DFT results

r2SCAN+rVV10 gives C14H10O2N4 in P-1, #2 a field gradient Vzz (O) of 17.4 ×10²¹ V/m², a field gradient's asymmetry (O) of 0.63, a quadrupole coupling size (O) of 10.8 MHz and a highest NQR line (O) of 3.03 MHz.

r2SCAN+U gives KNpO3 in Pnma, #62 a field gradient Vzz (K) of 0.38 ×10²¹ V/m², a field gradient's asymmetry (K) of 0.82, a quadrupole coupling size (K) of 0.547 MHz and a highest NQR line (K) of 0.303 MHz.

r²SCAN gives CaMg2Cu2Ge2 in R-3m, #166 a field gradient Vzz (Ge) of 3.57 ×10²¹ V/m², a field gradient's asymmetry (Ge) of 0.00, a quadrupole coupling size (Ge) of 16.9 MHz and a highest NQR line (Ge) of 2.82 MHz.

r²SCAN predicts that W2Mo6Cr in P-3m1, #164 has a field gradient Vzz (W) of 2.18 ×10²¹ V/m², a field gradient's asymmetry (W) of 0.00 and a field gradient Vzz (Cr) of -0.02 ×10²¹ V/m².